Simulation summary

## IrCo2 (P6_3/mmc)
r2SCAN meta-GGA results
total spin moment: 4.33 μB per formula unit

## Mg7Ag16PoO32 (I-4)
DFT (PBEsol) results
total spin moment: 0.00 μB per formula unit